DFT results

Compound & Space group & Case & Theory & Strongest IR peak position (50–140 cm⁻¹) [cm⁻¹] & I$_{IR}$ of the most intense line in the range 50–140 cm⁻¹ [km/mol per formula unit] & Integrated infrared intensity per unit volume over the 50–140 cm⁻¹ region [km/mol per Å³] & Relative contribution of the most intense infrared peak in the range 50–140 cm⁻¹ to the total intensity of the whole spectrum [%] & Frequency of the highest optical mode at q = 0 neglecting LO–TO splitting [cm⁻¹] \\
\hline
monoclinic K$_2$CaZrO$_4$ & C2/m & window: 50 140 & r²SCAN & 105 & 169 & 1.54 & 3 & 579 \\